ScYH (P6_3/mmc) was studied in DFT-r2SCAN, where its volume of the conventional unit cell (12 atoms) equals 242.8 Å³.

Within DFT-r2SCAN, Ni4Pt3Co2 (C2/m) is found to have a volume of the conventional unit cell of 222.4 Å³, a number of formula units Z of 2 and a volume per atom of 12.36 Å³.

HfGeO4 (Cmmm) was studied in DFT-PBE, where its volume of the conventional unit cell (12 atoms) equals 136.4 Å³.

Sc2GeSe4 (R-3m) was studied in PET-OMat-S+D3(BJ) (machine-learned potential), where its volume of the conventional unit cell (hexagonal axes, 21 atoms) equals 520.2 Å³ and its volume per atom equals 24.77 Å³.

Within DFT-r2SCAN, ScCsGeBr3Cl3 (P1) is found to have a volume of the conventional unit cell of 327.2 Å³, a number of formula units Z of 1 and a volume per atom of 36.35 Å³.

Within DFT (LDA), WS2 (R3m) is found to have a volume of the conventional unit cell (hexagonal axes) of 154.6 Å³ and a number of atoms in the cell of 9.

Within DFT-PBEsol, RhO2 (rhodium dioxide) (P4_2/mnm) is found to have a volume of the conventional unit cell (Z = 2) of 61.38 Å³ and a volume per atom of 10.23 Å³.

B1 zinc(II) oxide was studied in DFT (LDA), where its volume of the conventional unit cell (Z = 4) equals 74.51 Å³ and its volume per atom equals 9.314 Å³.

Ti2S (P6_3/mmc) was studied in r²SCAN+SOC, where its volume of the conventional unit cell equals 96.34 Å³ and its number of atoms in the cell equals 6.

Within r²SCAN+U, CoCr4Sn3P8O32 (Cm) is found to have a volume of the conventional unit cell of 1125 Å³ and a number of atoms in the cell of 96.

In3TlI2Br2 (Pmm2) was studied in r²SCAN+rVV10, where its volume of the conventional unit cell (8 atoms) equals 272.8 Å³.

Within DFT-r2SCAN, Sn3O4 (tritin tetroxide) (P2_1/c) is found to have a volume of the conventional unit cell of 460.0 Å³ and a number of formula units Z of 4.

Within DFT-r2SCAN, InYN2 (R3m) is found to have a volume of the conventional unit cell (hexagonal axes) of 1099 Å³, a number of formula units Z of 18 and a volume per atom of 15.27 Å³.

AlNi4Hf2Mg (P-3m1) was studied in DFT-r2SCAN, where its volume of the conventional unit cell (Z = 1) equals 116.8 Å³ and its volume per atom equals 14.59 Å³.

Within DFT-PBE, MgZnTe2 (P3m1) is found to have a volume of the conventional unit cell of 255.9 Å³ and a number of formula units Z of 2.

tetrahedral lithium iron(III) oxide was studied in DFT-HSE06, where its volume of the conventional unit cell equals 176.8 Å³ and its number of atoms in the cell equals 16.

Within MACE-MPA-0 (machine-learned potential), GdCuInO4 (I4mm) is found to have a volume of the conventional unit cell (14 atoms) of 174.9 Å³.

TaTi3Si4 (Pmmm) was studied in DFT-r2SCAN, where its volume of the conventional unit cell equals 118.4 Å³ and its number of atoms in the cell equals 8.

Within SevenNet-0 (machine-learned potential), NbAlMgSrO6 (F-43m) is found to have a volume of the conventional unit cell of 468.7 Å³ and a number of formula units Z of 4.

Within PET-OMAD-S (machine-learned potential), W2Si3C5 (R3m) is found to have a volume of the conventional unit cell (hexagonal axes, Z = 3) of 337.4 Å³ and a volume per atom of 11.25 Å³.

Sn2In2RbBr7 (Imm2) was studied in r²SCAN+rVV10, where its volume of the conventional unit cell equals 881.0 Å³ and its number of formula units Z equals 2.

Within r²SCAN+SOC, TlCs4ICl4 (I4/m) is found to have a volume of the conventional unit cell of 870.8 Å³ and a number of formula units Z of 2.

Mn2Sc (Cmcm) was studied in DFT-r2SCAN, where its volume of the conventional unit cell equals 401.5 Å³ and its number of formula units Z equals 8.

Within DFT-r2SCAN, Mn2ZnRb2S4 (P4_2/nnm) is found to have a volume of the conventional unit cell (Z = 2) of 443.9 Å³ and a volume per atom of 24.66 Å³.